KLaS2 (space group R-3m), +3% [1-100] uniaxial strain, lateral dimensions fixed
functional: SOGGA
remark: without LO-TO splitting
highest-frequency Γ mode without LO–TO splitting: 231 cm⁻¹

TaVGa (space group Imma), -1% biaxial strain in the (100) plane
functional: GGA-PBEsol
remark: without LO-TO splitting
highest-frequency Γ mode without LO–TO splitting: 420 cm⁻¹

SnCd4SeTe4 (space group R3m)
functional: PET-OMAD-S+D3(BJ) (machine-learned potential)
remark: without LO-TO splitting
highest-frequency Γ mode without LO–TO splitting: 183 cm⁻¹

RbMgTlF4 (space group I4mm), ε_biax = -1.2% in the (001) plane
functional: r2SCAN+D4
remark: without LO-TO splitting
highest-frequency Γ mode without LO–TO splitting: 483 cm⁻¹

monoclinic NiP2 (space group C2/c)
functional: GAM
remark: without LO-TO splitting
highest-frequency Γ mode without LO–TO splitting: 483 cm⁻¹

MgZnS2 (space group R-3m)
functional: N12
remark: without LO-TO splitting
highest-frequency Γ mode without LO–TO splitting: 467 cm⁻¹

LaPd2Sb (space group Fm-3m)
functional: GGA-PBEsol
remark: without LO-TO splitting
highest-frequency Γ mode without LO–TO splitting: 139 cm⁻¹

CuAlSiSe4 (space group I-4)
functional: r²SCAN
remark: without LO-TO splitting
highest-frequency Γ mode without LO–TO splitting: 417 cm⁻¹

ZrHfRu2 (space group P4/mmm)
functional: GGA-PBEsol
remark: without LO-TO splitting
highest-frequency Γ mode without LO–TO splitting: 252 cm⁻¹

PdRhF6 (space group R-3)
functional: r²SCAN
remark: without LO-TO splitting
highest-frequency Γ mode without LO–TO splitting: 545 cm⁻¹

CsKPdGe2 (space group P-6m2), +2% biaxial strain in the (10-10) plane, other dimensions held
functional: r²SCAN
remark: without LO-TO splitting
highest-frequency Γ mode without LO–TO splitting: 367 cm⁻¹

Zn4SSeTe2 (space group P-42m)
functional: Stillinger-Weber (force field)
remark: without LO-TO splitting
highest-frequency Γ mode without LO–TO splitting: 407 cm⁻¹

BaBi2 (space group Cmcm)
functional: GGA-PBEsol
remark: without LO-TO splitting
highest-frequency Γ mode without LO–TO splitting: 116 cm⁻¹

AlP (space group P4_2/mnm), ε_biax = -1.5% in the (100) plane
functional: GGA-PBEsol
remark: without LO-TO splitting
highest-frequency Γ mode without LO–TO splitting: 468 cm⁻¹

Ca2SnGeS4 (space group P2/m)
functional: GGA-PBEsol
remark: without LO-TO splitting
highest-frequency Γ mode without LO–TO splitting: 261 cm⁻¹

InAu2Sb (space group R-3m), +0.8% strain applied along the [1-100] axis
functional: GGA-PBEsol
remark: without LO-TO splitting
highest-frequency Γ mode without LO–TO splitting: 125 cm⁻¹

GdCuMnGe2 (space group I-4m2)
functional: HSE
remark: without LO-TO splitting
highest-frequency Γ mode without LO–TO splitting: 254 cm⁻¹

AgGaTe2 (space group I-42d)
functional: GGA-PBEsol
remark: without LO-TO splitting
highest-frequency Γ mode without LO–TO splitting: 200 cm⁻¹

CoGe2 (space group Cmce), +1.5% biaxial strain in (001), no Poisson relaxation
functional: PET-OMat-S (machine-learned potential)
remark: without LO-TO splitting
highest-frequency Γ mode without LO–TO splitting: 258 cm⁻¹

CsBrF2 (space group P6_3/mmc)
functional: GGA-PBEsol
remark: without LO-TO splitting
highest-frequency Γ mode without LO–TO splitting: 502 cm⁻¹

AuInO2 (space group R-3m)
functional: DFT-LDA
remark: without LO-TO splitting
highest-frequency Γ mode without LO–TO splitting: 645 cm⁻¹

PbSnSSe (space group R3m), ε_biax = +1.6% in the (0001) plane
functional: GGA-PBEsol
remark: without LO-TO splitting
highest-frequency Γ mode without LO–TO splitting: 220 cm⁻¹

La2Ag3Au (space group Pmm2)
functional: SevenNet-0 (machine-learned potential)
remark: without LO-TO splitting
highest-frequency Γ mode without LO–TO splitting: 147 cm⁻¹

Be2CuGaTe4 (space group I-42m)
functional: GGA-PBEsol
remark: without LO-TO splitting
highest-frequency Γ mode without LO–TO splitting: 470 cm⁻¹